Formula, Functional, Remark, Vibrational entropy at 300 K [k_B per atom], Zero-point energy [meV/atom]
glassy Si0.59C0.41 (density 2.348 g/cm³), r2SCAN+rVV10, a learned potential made the glass, 1.58, 89.3
amorphous Si62N38 at 2.332 g/cm³, r2SCAN+rVV10, a learned potential made the glass, 1.68, 88.2
amorphous Zn75Sn25 oxide, r2SCAN+rVV10, a learned potential made the glass, 2.72, 60.5
"glassy HfLuOxNy (Hf:Lu = 84:16, O:N = 50:50)", r2SCAN+rVV10, a learned potential made the glass, 2.60, 65.6
glassy Zn0.67Sn0.33O1.33, r2SCAN+rVV10, a learned potential made the glass, 2.65, 61.8
amorphous Ta74Si18Ge8 oxide, r2SCAN+rVV10, a learned potential made the glass, 2.31, 77.8
non-crystalline B11Co63Ta12Ti14, DFT (r2SCAN), a learned potential made the glass, 3.40, 41.6
glassy Zr0.5Ti0.4Ba0.1O1.9, r2SCAN+rVV10, a learned potential made the glass, 2.30, 69.2
glassy Ge34S30Sb13Te23, r2SCAN+rVV10, a learned potential made the glass, 4.79, 28.3
amorphous Si93Zr7 oxynitride with 62% N, r2SCAN+rVV10, a learned potential made the glass, 1.38, 107
amorphous Si66Y23P11 oxide, r2SCAN+rVV10, a learned potential made the glass, 1.90, 96.3
non-crystalline Co13Fe67Zr20, DFT (r2SCAN), a learned potential made the glass, 3.80, 33.7
non-crystalline (Ta2O5)0.561(SiO2)0.374(Al2O3)0.065, r2SCAN+rVV10, a learned potential made the glass, 2.26, 79.9
non-crystalline Al10Cu30Ni5Zr55, DFT (r2SCAN), a learned potential made the glass, 4.34, 28.6
amorphous Ge30S49Te21, r2SCAN+rVV10, a learned potential made the glass, 4.22, 36.5
amorphous As36S33Se31, r2SCAN+rVV10, a learned potential made the glass, 4.55, 32.1
glassy Zr0.36Al0.26La0.26Ti0.12O1.74, r2SCAN+rVV10, a learned potential made the glass, 2.32, 69.9
"glassy B–C–H (40 at.% B, 55 at.% C and 5 at.% H, density 2.449 g/cm³)", r2SCAN+rVV10, a learned potential made the glass, 0.734, 151
amorphous Si50B41Zr9 oxide, r2SCAN+rVV10, a learned potential made the glass, 1.77, 111
glassy Sn0.8Zr0.14Ge0.06O2, r2SCAN+rVV10, a learned potential made the glass, 2.32, 69.6
glassy Si0.86P0.14O2.07, r2SCAN+rVV10, a learned potential made the glass; the cells have voids, 1.68, 105
"glassy Si–C–H (13 at.% Si, 73 at.% C and 14 at.% H, density 2.051 g/cm³)", r2SCAN+rVV10, a learned potential made the glass, 0.902, 166
amorphous Sn70In20Zn10 oxide, r2SCAN+rVV10, a learned potential made the glass, 2.47, 66.4
non-crystalline Ni0.5W0.3B0.2, DFT (r2SCAN), a learned potential made the glass, 3.37, 45.3
non-crystalline B12Co72Ta16, DFT (r2SCAN), a learned potential made the glass, 3.45, 41.9
"glassy SiAlOxNy (Si:Al = 66:34, O:N = 40:60)", r2SCAN+rVV10, a learned potential made the glass, 1.37, 104
"glassy HfSiOxNy (Hf:Si = 50:50, O:N = 50:50)", r2SCAN+rVV10, a learned potential made the glass, 1.95, 88.1
glassy Zn0.34In0.3Zr0.25Ga0.11O1.455, r2SCAN+rVV10, a learned potential made the glass, 2.60, 62.3
glassy Zn0.76Ga0.24O1.12, r2SCAN+rVV10, a learned potential made the glass, 2.73, 61.0
glassy Sn0.69Ga0.31O1.845, r2SCAN+rVV10, a learned potential made the glass, 2.32, 69.8
glassy Ta0.51Ba0.25Si0.17Zr0.07O2.005, r2SCAN+rVV10, a learned potential made the glass, 2.57, 72.1
glassy As17Ge33Te50, r2SCAN+rVV10, a learned potential made the glass, 5.38, 22.3